- PbSn3Te4 in Pm-3m: PBE unit cell volume (8 atoms) 268.1 Å³, volume per atom 33.52 Å³
- Zn2HgSe2Te in P3m1: r2SCAN+rVV10 conventional cell volume (6 atoms) 158.1 Å³
- CoSr2N2 in I4/mmm: r²SCAN unit cell volume 185.5 Å³, number of formula units Z 2
- In20ScLa11O48 in F222: HSE06 unit cell volume (320 atoms) 4704 Å³
- ZnAgLi3 in P2_1/m: r²SCAN unit-cell volume 156.6 Å³, number of atoms in the cell 10, volume per atom 15.66 Å³
- GaInSr in Pnma: r²SCAN unit cell volume 319.9 Å³, number of atoms in the cell 12
- NiSe4 in C2/m: r2SCAN+rVV10 volume of the conventional unit cell 522.6 Å³, number of formula units Z 4, volume per atom 26.13 Å³
- AlFeBi2O6 in C2/m: AM05 unit cell volume 220.4 Å³, number of formula units Z 2
- Y4SeS2 in R-3m: PET-OMat-S (machine-learned potential) cell volume (hexagonal axes) 507.0 Å³, number of formula units Z 3, volume per atom 24.15 Å³
- MgBaH3Cl in Pnma: r²SCAN unit cell volume 404.6 Å³, number of formula units Z 4
- Ga2CoV in P4/mmm: HISS unit cell volume (4 atoms) 49.59 Å³
- RhMg2As in P6_3/mmc: r²SCAN unit cell volume 138.2 Å³, number of formula units Z 2
- body-centered cubic Rb: HSE06 cell volume V 187.9 Å³, number of atoms in the cell 2, volume per atom 93.95 Å³
- ThIr2B2 in Fddd: PBEsol conventional cell volume (Z = 8) 593.2 Å³
- BAl6P6Sb in R3m: r²SCAN volume of the conventional unit cell (hexagonal axes, Z = 3) 856.7 Å³
- SnLa2Sb in Cmcm: r2SCAN+rVV10 unit cell volume (16 atoms) 536.3 Å³
- Cu2TaSi2 in P-3m1: r²SCAN cell volume (5 atoms) 74.65 Å³
- NiPtCu12 in P-1: HSE06 unit-cell volume 169.6 Å³, number of formula units Z 1
- Ti8C5 in R-3m: PBEsol volume of the conventional unit cell (hexagonal axes) 470.7 Å³, number of atoms in the cell 39
- Zn10AuPt4 in R-3m: r²SCAN unit cell volume (hexagonal axes) 779.8 Å³, number of formula units Z 3, volume per atom 17.33 Å³
- CdZr in P4/nmm: r²SCAN unit cell volume (Z = 2) 87.28 Å³
- Cu2Co in P-3m1: EAM (force field) cell volume 72.33 Å³, number of atoms in the cell 6, volume per atom 12.06 Å³
- AuCsCl2F in I4/mmm: PBE cell volume (Z = 4) 580.8 Å³, volume per atom 29.04 Å³
- Ti4Si3O in Cmmm: MACE-MPA-0 (machine-learned potential) unit cell volume (16 atoms) 227.3 Å³, volume per atom 14.21 Å³